Simulation summary

Task: estimate the r2SCAN meta-GGA result for Sr2ScOsO6 [I4/m].
Answer: magnetisation 0.00 T and lead of parallel spins over the best other order -87 meV per magnetic atom

Q: What does HSE06 hybrid DFT give for KPbNbTcO6 [F-43m]?
A: The magnetisation is 0.00 T.

Task: estimate the r2SCAN meta-GGA result for KNiCoSe2 [I-4m2].
Answer: magnetisation 0.00 T, size of the spin polarisation at Fermi level 0.0 % and lead of parallel spins over the best other order -4.7 meV per magnetic atom

Task: estimate the r2SCAN meta-GGA result for Ag2TcBr6 [Fm-3m].
Answer: magnetisation 0.00 T

Task: estimate the r2SCAN+U result for Fe3O4 [Imma].
Answer: magnetisation 0.61 T, size of the spin polarisation at Fermi level 100 % and lead of parallel spins over the best other order -177.3 meV per magnetic atom
Measurements on Fe3O4 (inverse spinel, Fd-3m) find a saturation magnetisation of 0.603 T (saturation).

Q: What does r2SCAN+U give for NiFeF6 [P4/m]?
A: The magnetisation is 0.67 T and the size of the spin polarisation at Fermi level is 100 %.

Task: estimate the r2SCAN+U result for CoCrO(PO4) [C2/c].
Answer: magnetisation 0.00 T and lead of parallel spins over the best other order -17 meV per magnetic atom

Task: estimate the r2SCAN meta-GGA result for UPdAs [P63/mmc] (remark: the magnetic order is undecided).
Answer: magnetisation 0.55 T, size of the spin polarisation at Fermi level 95 % and lead of parallel spins over the best other order 0.1 meV per magnetic atom

Q: What does r2SCAN+U give for CoFe3O6 [P-1]?
A: The magnetisation is 0.11 T and the lead of parallel spins over the best other order is -266 meV per magnetic atom.

Q: What does r2SCAN+U give for AgCuVF8 [P-1]?
A: The magnetisation is 0.00 T.

Q: What does r2SCAN+U give for Ac2MnPdO6 [R-3]?
A: The magnetisation is 0.00 T.

Q: What does r2SCAN meta-GGA give for CsPdF3 [Pm-3m]?
A: The magnetisation is 0.00 T.